Simulation summary

Task: estimate the Stillinger-Weber (force field) result for ordered Cd0.25Zn0.25Hg0.5S0.25Te0.75 in Amm2 ((001)-plane biaxial strain: -1.6%).
Answer: wavenumber of the lowest-lying optical phonon at the Brillouin zone centre (negative if imaginary) 43.66 cm-1

Task: estimate the DFT (r2SCAN) result for Na2AsPS4 in P1 (+2% uniaxial strain along [001], other dimensions held).
Answer: wavenumber of the lowest-lying optical phonon at the Brillouin zone centre (negative if imaginary) 60.77 cm-1, average high-frequency dielectric constant 4.748 and n_avg (long-wavelength limit, mean over directions) 2.179

Task: estimate the SevenNet-l3i5+D3(BJ) (machine-learned potential) result for FeCuC5N6O in I4mm ((001)-plane biaxial strain: +1.2%) (remark: doubtful: it relaxed to a cell whose proportions differ from the given one's by over 8%).
Answer: wavenumber of the lowest-lying optical phonon at the Brillouin zone centre (negative if imaginary) 55.47 cm-1

Q: What does DFT (PBEsol) give for SrGaN in P4/nmm (-2% uniaxial strain along [100])?
A: The wavenumber of the lowest-lying optical phonon at the Brillouin zone centre (negative if imaginary) is 65.46 cm-1.

Task: estimate the DFT (PBEsol) result for ordered Zr1.5Ti0.5CGe in P3m1.
Answer: wavenumber of the lowest-lying optical phonon at the Brillouin zone centre (negative if imaginary) 82.98 cm-1

Task: estimate the DFT (PBEsol) result for LiZrIrSn in F-43m.
Answer: wavenumber of the lowest-lying optical phonon at the Brillouin zone centre (negative if imaginary) 155.8 cm-1, average lattice thermal conductivity at 300 K 12.44 W/m-K, orientation-averaged phonon thermal conductivity at 300 K for isotopically pure material 13.12 W/m-K, average high-frequency dielectric constant 16.87, n_avg (long-wavelength limit, mean over directions) 4.108 and extraordinary minus ordinary refractive index 0.000

Q: What does rVV10 give for HfSe2I2 in C2/m?
A: The wavenumber of the lowest-lying optical phonon at the Brillouin zone centre (negative if imaginary) is 43.89 cm-1.

Q: What does PET-MAD-S 1.6 (machine-learned potential) give for LaIrAs in I41md?
A: The wavenumber of the lowest-lying optical phonon at the Brillouin zone centre (negative if imaginary) is 41.98 cm-1.

Task: estimate the rVV10 result for Ge3S4Te2 in P-3m1.
Answer: wavenumber of the lowest-lying optical phonon at the Brillouin zone centre (negative if imaginary) 17.76 cm-1

Task: estimate the DFT (PBEsol) result for ScAlRh2 in Fm-3m.
Answer: wavenumber of the lowest-lying optical phonon at the Brillouin zone centre (negative if imaginary) 191.9 cm-1

Q: What does DFT (r2SCAN) give for KBa2AgBr6 in R3?
A: The wavenumber of the lowest-lying optical phonon at the Brillouin zone centre (negative if imaginary) is 38.22 cm-1, the average high-frequency dielectric constant is 2.940, the n_avg (long-wavelength limit, mean over directions) is 1.715 and the extraordinary minus ordinary refractive index is -0.015.

Q: What does MACE-MPA-0 (machine-learned potential) give for Cd6SSe4Te in P3m1?
A: The wavenumber of the lowest-lying optical phonon at the Brillouin zone centre (negative if imaginary) is 20.62 cm-1.